Compound, Symmetry, Case, Method, Remark, Result, observed
Y2PtCu3, Pmm2, -, r²SCAN, -, interband ε2 (0.5 eV) 74; interband ε2 (0.75 eV) 50; interband ε2 (1 eV) 38; interband ε2 (1.25 eV) 28; interband ε2 (1.5 eV) 18; interband ε2 (2 eV) 9.2, -
C16H13NO2, P-1, -, r²SCAN+rVV10, -, energy above hull 169 meV/atom; cohesive energy 5.27 eV/atom; density 1.43 g/cm³, -
Au2Rh2Y5, Cmce, -, r²SCAN, -, formation energy -0.82 eV/atom, -
Ra3SrCa2Mo2O12, P-4m2, -, r²SCAN, -, quadrupole coupling size (Ca) 0.283 MHz; highest NQR line (Ca) 0.057 MHz; field gradient Vzz (Mo) 0.70 ×10²¹ V/m²; field gradient's asymmetry (Mo) 0.46; quadrupole coupling size (Mo) 0.371 MHz; highest NQR line (Mo) 0.107 MHz, -
Rb3S4Se, C2/m, -, r²SCAN+rVV10, -, formation energy -0.82 eV/atom, -
BaLa2O5Pd, P4/mbm, K incorporated on the Ba sublattice (K_Ba), r²SCAN with HSE06 band edges, further charges may be stable, emission width at 300 K (electron capture at charge 0) 0.55 eV, -
F6PuRb3, P21/c, -, r²SCAN, -, "sizes of spin moments (with spin-orbit coupling, Pu) 4.21 μB; net spin moment (with spin-orbit coupling) 4.86 μB per formula unit", -
Sr2Ag4InGa3, P-4m2, -, r²SCAN, -, elastic constant (C11) 88.7 GPa; elastic constant (C12) 31.2 GPa; elastic constant (C13) 54.1 GPa; elastic constant (C33) 87.9 GPa; elastic constant (C44) 26.0 GPa; elastic constant (C66) 19.0 GPa, -
CsNaO3Ti, Cmcm, H interstitial (H_i), r²SCAN with HSE06 band edges, -, unpaired electrons (charge +1) 0.00; unpaired electrons (charge 0) 1; unpaired electrons (charge -1) 0.00, -
MoO8P2, C2/m, -, r²SCAN+rVV10, -, elastic constant (C44) 71.8 GPa; elastic constant (C55) 43.8 GPa; elastic constant (C66) 26.4 GPa; elastic constant (C15) -14.9 GPa; elastic constant (C25) -21.5 GPa; elastic constant (C35) -44.9 GPa, -
FeSiF6, P-1, -, r²SCAN+U, -, elastic constant (C11) 69.9 GPa; elastic constant (C12) -8.6 GPa; elastic constant (C13) 27.0 GPa; elastic constant (C22) 67.3 GPa; elastic constant (C23) 34.8 GPa; elastic constant (C33) 99.4 GPa, -
Ga2MnS4, P-42m, -, r²SCAN + spin-orbit coupling, -, magnetic anisotropy constant -0.020 MJ/m³; magnetic anisotropy energy -0.019 meV per magnetic atom, -
Na3PdGa3O8, R-3m, -, r²SCAN, -, theoretical least direct gap 2.67 eV, -
MoO6TiV, P42nm, -, r²SCAN+U, -, Neel temperature 97 K; mean field temperature 178 K; Curie Weiss temperature 73 K; magnon bandwidth 124 meV; fastest magnon speed 9.4 km/s; slowest magnon speed 6.3 km/s, -
LaPtZr, P4/nmm, -, r²SCAN, -, nearest neighbours (Zr–Pt) 2.72 Å; nearest neighbours (La–Pt) 2.94 Å, -
alpha-O3SiSr, C2/c, -, r²SCAN, -, electron Frohlich coupling 2.76; electron polaron binding 154 meV; electron polaron mass 0.83 m_e; hole Frohlich coupling 13.5; mean longitudinal polar phonon 54 meV, -
Cu2WS4(001) covered by TaTe2(20-1), -, -, r²SCAN+rVV10, -, shortest distance across 3.48 Å; interface dipole -0.05 eV, -
CsVBr3, P63/mmc, -, r²SCAN+U+rVV10 and HSE06, -, strongest infrared line 210 cm-1; strongest infrared line's intensity 125 km/mol; total infrared intensity 308 km/mol; highest polar longitudinal frequency 256 cm-1, -
S3Sr, Aea2, on the lattice of BaS3, SOGGA, -, lowest optical phonon at the zone centre (negative if imaginary) 36.59 cm⁻¹, -
BrCsF6, R-3, -, r²SCAN, -, bulk modulus 14 GPa, -
Ga4AlAs5, I-4, "light: sun, lifetime: 1, gap: HSE06, bands: semilocal", "HSE06, with r²SCAN's spin-orbit correction", -, theoretical band gap in the cell 1.56 eV, "Al0.2Ga0.8As (alloy, F-43m): band gap = 1.7 eV (film, host layers of quantum well solar cell)"
AuP2Pd5, Immm, -, r²SCAN, -, mean Bader charge (Pd) 0.02 e; mean Bader charge (Au) -0.26 e; mean Bader charge (P) 0.08 e, -
AlAs4BGaIn, Pm, -, r²SCAN, -, lowest optical phonon at the zone centre (negative if imaginary) 51.91 cm⁻¹, -
LaSb2Se2Y3, Pm, -1.5% biaxial strain in the (100) plane, r²SCAN, -, lowest optical phonon at the zone centre (negative if imaginary) 66.74 cm⁻¹, -